## AlGaCu2Se4 in Ama2
HSE06 results
calculated Eg: 0.2 eV
measured: CuAl0.5Ga0.5Se2 (alloy): band gap 2.21 eV (single crystal, 10 K, from A exciton series, wavelength-modulated reflectivity)

## Ag2Cd2InGa in Pm, +1.2% biaxial strain in the (001) plane
optB88-vdW results
calculated Eg: 0.0 eV

## BiCaF5 in C2/c
HSE06 results
calculated Eg: 5.2 eV

## Bi2Ba3TeO9 in P-3c1
HSE06 results
calculated Eg: 3.1 eV